Calculated properties

Crystal & Symmetry & Functional & Result \\
\hline
AlTi2O5 & #63 & r²SCAN+D3(BJ) & unit cell volume 341.8 Å³; number of formula units Z 4 \\
MgAs2O6 & #136 & MACE-MPA-0 (machine-learned potential) & unit cell volume (18 atoms) 178.5 Å³ \\
AlW4Ti5 & #123 & r2SCAN & unit cell volume 159.6 Å³; number of atoms in the cell 10; volume per atom 15.96 Å³ \\
Al2SeS & #8 & PET-OMat-S+D3(BJ) (machine-learned potential) & unit cell volume 550.4 Å³; number of atoms in the cell 24; volume per atom 22.93 Å³ \\
ZnK4P2 & #166 & SevenNet-l3i5 (machine-learned potential) & unit cell volume (hexagonal axes, Z = 3) 733.6 Å³ \\
Y3Sb2Te & #164 & PBEsol & unit cell volume 171.1 Å³; number of formula units Z 1 \\
InRh2Nb2 & #139 & optPBE-vdW & unit cell volume (Z = 2) 173.3 Å³ \\
Ti5Se4 & I4/m & HSE06 & unit cell volume 319.9 Å³; number of atoms in the cell 18; volume per atom 17.77 Å³ \\
wurtzite-stannite HgCu2SiS4 & - & PBEsol & unit cell volume 300.0 Å³; number of formula units Z 2 \\
simple cubic Sn & - & PET-OMat-S (machine-learned potential) & unit cell volume 29.42 Å³; number of atoms in the cell 1; volume per atom 29.42 Å³ \\
GeMoO5 & #85 & r²SCAN+rVV10 & unit cell volume 168.3 Å³; number of formula units Z 2 \\
Ca2SSe & #187 & PBEsol+D3(BJ) & unit cell volume (4 atoms) 112.3 Å³; volume per atom 28.08 Å³ \\
C14 Laves phase Co2Nb & - & r2SCAN & unit cell volume (12 atoms) 156.6 Å³ \\
NbRuO4 & #65 & r2SCAN & unit cell volume 135.2 Å³; number of atoms in the cell 12 \\
WMoSrBaO8 & #119 & WC & unit cell volume 430.3 Å³; number of atoms in the cell 24; volume per atom 17.93 Å³ \\
GaZn2Ag2 & #15 & r2SCAN & unit cell volume 315.2 Å³; number of formula units Z 4; volume per atom 15.76 Å³ \\
Ca7Ba6 & #12 & r2SCAN & unit cell volume (26 atoms) 1392 Å³ \\
InGeSb & Pnma & r²SCAN+rVV10 & unit cell volume (12 atoms) 365.5 Å³ \\
SnO2 & Fd-3m & r2SCAN & unit cell volume 715.5 Å³; number of formula units Z 16 \\
plumboselite (Pb3O5Se) & - & r²SCAN+rVV10 & unit cell volume (36 atoms) 646.2 Å³; volume per atom 17.95 Å³ \\
AlB3P2Sb2 & #35 & LDA & unit cell volume 261.7 Å³; number of atoms in the cell 16 \\
Ni2GeSi & #31 & PBE & unit cell volume 103.8 Å³; number of formula units Z 2 \\
K2SnF6 & P-3m1 & LDA & unit cell volume 124.6 Å³; number of formula units Z 1 \\
ScHoB4 & #191 & r2SCAN & unit cell volume 65.64 Å³; number of formula units Z 1 \\
NbTiCN & #123 & MACE-MPA-0 (machine-learned potential) & unit cell volume (4 atoms) 41.78 Å³ \\
C13H10INO4 & #2 & r²SCAN+rVV10 & unit cell volume 611.3 Å³; number of atoms in the cell 58; volume per atom 10.54 Å³ \\
In3Se3S & #164 & r²SCAN+rVV10 & unit cell volume (Z = 2) 385.1 Å³; volume per atom 27.51 Å³ \\
CrCaCl4 & #2 & r²SCAN+rVV10 & unit cell volume 150.4 Å³; number of atoms in the cell 6 \\
Mg4SSe2Te & #6 & PBEsol & unit cell volume 214.1 Å³; number of formula units Z 1; volume per atom 26.76 Å³ \\
NbWTe4 & #35 & rev-vdW-DF2 & unit cell volume 314.6 Å³; number of atoms in the cell 12 \\
CdSnRb2I6 & #83 & PBE & unit cell volume 446.0 Å³; number of formula units Z 1; volume per atom 44.60 Å³ \\
Tl2Ca4O9C & #44 & r2SCAN & unit cell volume (Z = 2) 420.2 Å³ \\